Within r²SCAN+rVV10, Mg5TeO6(TeO3)2 [R3] is found to have a conventional cell volume (hexagonal axes) of 745.8 Å³ and a number of atoms in the cell of 60.